We ran PET-MAD-S 1.6 (machine-learned potential) on RuSiTi in No. 62 and found that its cell volume V (Z = 4) is 172.6 Å³.
When rock-salt HfN is calculated with DFT (PBE), the cell volume V is 94.06 Å³, the number of atoms in the cell is 8 and the volume per atom is 11.76 Å³.
When C₂CoN₂SSe in No. 8 is calculated with r2SCAN+rVV10, the cell volume V (14 atoms) is 237.0 Å³.
We ran LAK on Pd₂Si in No. 225 and found that its cell volume V (Z = 4) is 193.9 Å³.
When perovskite F₃KZn in No. 221 is calculated with HSEsol, the cell volume V (5 atoms) is 65.10 Å³ and the volume per atom is 13.02 Å³.
We ran HISS+SOC on Au₄Si in No. 87 and found that its cell volume V is 168.9 Å³ and its number of atoms in the cell is 10.
When MgHfAg2 in Fm-3m is calculated with LAK, the cell volume V is 312.4 Å³, the number of atoms in the cell is 16 and the volume per atom is 19.52 Å³.
When Ge₃PbSn₄ in No. 6 is calculated with GFN1-xTB (tight binding), the cell volume V is 243.3 Å³ and the number of atoms in the cell is 8.
We ran hybrid DFT (HSE06) on Cu5Ga in Cmmm and found that its cell volume V (12 atoms) is 148.8 Å³ and its volume per atom is 12.40 Å³.
We ran DFT (r2SCAN) on H₆RuTh in No. 166 and found that its cell volume V (hexagonal axes, 24 atoms) is 205.0 Å³.
We ran DFT (PBE) on dhcp Al in P63/mmc and found that its cell volume V is 65.96 Å³, its number of atoms in the cell is 4 and its volume per atom is 16.49 Å³.
When Ca₃MoO₅ in No. 2 is calculated with DFT (r2SCAN), the cell volume V (Z = 2) is 244.8 Å³.